First-principles data

Compound  Symmetry  Case  Theory  Remark  Result  experiment
RbCdSbBr3Cl3  P1  uniaxial strain ε = -1.6% along [100]  DFT (r2SCAN)  -  lowest zone-center optical phonon frequency (negative if imaginary) 26.92 cm-1; one-third of the trace of the high-frequency dielectric tensor 3.238; directionally averaged long-wavelength refractive index 1.800  -
Cu$_2$ScInW$_4$O$_{16}$  C2, #5  -  hybrid DFT (HSE06)  -  average distance between In and its 6 nearest neighbours 2.158 Å; average distance between Sc and its 6 nearest neighbours 2.120 Å  -
Zr2Ni3Zn  P63/mmc  -  DFT (r2SCAN)  -  Im ε$_{inter}$ at ħω = 0.5 eV 76; Im ε$_{inter}$ at ħω = 0.75 eV 56; Im ε$_{inter}$ at ħω = 1 eV 64; Im ε$_{inter}$ at ħω = 1.25 eV 49; Im ε$_{inter}$ at ħω = 1.5 eV 35; Im ε$_{inter}$ at ħω = 2 eV 30  -
CO$_2$ (carbon dioxide)  P4$_2$/mnm, #136  initialized in the P42/mnm phase  hybrid DFT (HSE06)  -  theoretical bandgap energy 8.43 eV  -
MgHgO2  R-3m  -  DFT (r2SCAN)  -  volume 13.3 Å³/atom  -
MnTeSe4  C2/m  -  r2SCAN+rVV10  -  1D u$_{rms}$(Mn) at 298 K 0.108 Å; 1D u$_{rms}$(Te) at 298 K 0.115 Å; 1D u$_{rms}$(Se) at 298 K 0.117 Å  -
W$_2$MoPt  R-3m, #166  -  EAM (force field)  -  lowest zone-center optical phonon frequency (negative if imaginary) 32.57 cm-1  -
HgP  R-3m, #166  -  r2SCAN+rVV10  -  E$_{coh}$ 2.12 eV atom⁻¹; calculated density 8.35 g cm⁻³; heat of formation with spin-orbit effects included 0.049 eV atom⁻¹  -
Pt  Fm-3m  +1% biaxial strain in the (110) plane  DFT (PBEsol)  -  electrical resistivity at 300 K 8.2 uOhm cm  unstrained Pt (Fm-3m): resistivity 10 μΩ cm (bulk)
C$_9$H$_{11}$FN$_2$O$_3$  P-1, #2  -  r2SCAN+rVV10  -  K/μ 2.19; longitudinal sound velocity v$_L$ 3.84 km/s; S-wave velocity V$_S$ 2.04 km/s; v$_m$ 2.28 km/s; θ$_D$ 333 K; minimum phonon thermal conductivity 1.1 W/(m K)  -
ScBr (scandium monobromide)  R-3m, #166  -  r2SCAN+rVV10  -  volume 25.8 Å³/atom  -
CrRu$_5$  Cm, #8  -  DFT (r2SCAN)  -  bulk modulus B 281 GPa  -
2H-WS2  P63/mmc  Mo on W's site next to interstitial H  DFT (r2SCAN)  -  pair binding energy (isolated defects minus complex) for ($\mathrm{Mo_{W}}$–$\mathrm{H_{i}}$)$^{•}$ from $\mathrm{Mo_{W}}^{×}$ + $\mathrm{H_{i}}^{•}$ 0.00 eV; pair binding energy (isolated defects minus complex) for ($\mathrm{Mo_{W}}$–$\mathrm{H_{i}}$)$^{×}$ from $\mathrm{Mo_{W}}^{×}$ + $\mathrm{H_{i}}^{×}$ 0.19 eV; pair binding energy (isolated defects minus complex) for ($\mathrm{Mo_{W}}$–$\mathrm{H_{i}}$)′ from $\mathrm{Mo_{W}}^{×}$ + $\mathrm{H_{i}}$′ 0.22 eV  -
CaCu$_3$Si$_2$  C2/m, #12  -  SevenNet-0 (machine-learned potential)  -  lowest zone-center optical phonon frequency (negative if imaginary) 65.07 cm-1  -
orthorhombic antiperovskite Ba$_3$GeO  -  H at an interstitial site  r2SCAN+rVV10, against HSE06's band edges  -  deepest defect level measured from the nearest band edge 0.15 eV; position of the defect's donor level below E$_{CBM}$ 0.15 eV; acceptor ionization energy 0.43 eV; ΔE$_{form}$(H_i, q = +1) at the VBM 0.33 eV  -
BaMnFeF$_7$  C2/c, #15  -  r2SCAN+U  -  average net Bader charge per Ba atom 1.77 e; average net Bader charge per Mn atom 1.68 e; average net Bader charge per Fe atom 2.11 e; average net Bader charge per F atom -0.79 e  -
orthorhombic MnNiGe  -  -  DFT (r2SCAN)  metallic, and in good metals electrons carry most of the heat  K/μ 2.26; longitudinal sound velocity v$_L$ 4.92 km/s; S-wave velocity V$_S$ 2.59 km/s; v$_m$ 2.90 km/s; θ$_D$ 366 K; minimum phonon thermal conductivity 1.0 W/(m K)  -
fcc Au(111) on a tetragonal TiAl(101) substrate  -  -  r2SCAN+rVV10  -  W$_{sep}$ 3.41 J/m²; shortest interatomic distance across the interface 2.72 Å; junction contact potential 0.98 eV  -
YCuO$_3$  Pbcm, #57  -  DFT (r2SCAN)  -  electron effective mass 2.80 m_0  -
C16H15CdClN2O2S  P-1  -  r2SCAN+rVV10  -  elastic constant C$_{24}$ 0.0 GPa; elastic constant C$_{25}$ 1.6 GPa; elastic constant C$_{26}$ -5.9 GPa; elastic constant C$_{34}$ 3.4 GPa; elastic constant C$_{35}$ 3.4 GPa; elastic constant C$_{36}$ 1.7 GPa  -
RbCd(NO2)3  R3  -  DFT (r2SCAN)  -  r2SCAN gap without SOC 2.73 eV  -
Li$_2$RaGeSe$_4$  I-42m, #121  -1.6% isotropic strain within the (001) plane  PET-MAD-S 1.6 (machine-learned potential)  -  lowest zone-center optical phonon frequency (negative if imaginary) 49.39 cm-1  -
Ge5SSe2Te2  R3m  +2% biaxial strain in the (0001) plane  DFT (PBEsol)  without LO-TO splitting  highest phonon wavenumber at q = 0 (without LO–TO splitting) 218 cm-1  -
Nb$_2$Cr$_4$Ga$_3$C$_3$  C2/c, #15  -  DFT (r2SCAN)  -  4d-projected electron count per Nb site in the occupied bands 4.1; band center ε_4d − E$_F$ of occupied Nb states -3.54 eV; 3d-projected electron count per Cr site in the occupied bands 5.1; band center ε_3d − E$_F$ of occupied Cr states -2.77 eV; 4s-projected electron count per Ga site in the occupied bands 1.0; band center ε_4s − E$_F$ of occupied Ga states -7.27 eV  -